DFT results

When SrZnSbBr (R3̄m, rhombohedral) is calculated with DFT-HSE06, the theoretical VBM–CBM gap is 0.69 eV. In the lab, SnS2 (P-3m1) shows a band gap of 2.1 eV (n-type). When 2H-SnS2 (P-3m1) (+1.5% shear strain between [11-20] and [1-100]) is calculated with PBE0, the theoretical VBM–CBM gap is 2.80 eV. When Mo₂Si₃C₅ (R3m, rhombohedral) (-1.5% uniaxial strain along [0001]) is calculated with HISS, the theoretical VBM–CBM gap is 0.00 eV. We ran optB88-vdW on Y₃FeSb (Pm3̄m, cubic) and found that its theoretical VBM–CBM gap is 0.00 eV. When InVO4 (Cmcm) is calculated with r²SCAN+rVV10, the theoretical VBM–CBM gap is 3.58 eV. We ran DFT-HSE06 on C₃₀H₁₆Cl₂CuN₄O₄ (P1̄, triclinic) and found that its theoretical VBM–CBM gap is 2.37 eV. Measurements on SiC (P63mc) find a band gap of 2.86 eV (6H, 298 K, indirect). When 6H-silicon carbide (started as P63mc) is calculated with DFT (LDA), the theoretical VBM–CBM gap is 1.97 eV. We ran DFT-HSE06 on Mg₂Zn₆SeSTe₆ (Cm, monoclinic) and found that its theoretical VBM–CBM gap is 2.22 eV. We ran r²SCAN+U on MnFe₂(PO₄)₃ (Pm, monoclinic) and found that its theoretical VBM–CBM gap is 1.51 eV. When CrPd₃Au₁₂ (P4/mmm, tetragonal) is calculated with DFT-r2SCAN, the theoretical VBM–CBM gap is 0.00 eV. We ran DD-RSH-CAM on BiAs₇O₁₂ (P1, triclinic) and found that its theoretical VBM–CBM gap is 4.39 eV. We ran DFT-PBEsol on Co₂CuPtRu₂Si₆ (Pm, monoclinic) and found that its theoretical VBM–CBM gap is 0.00 eV.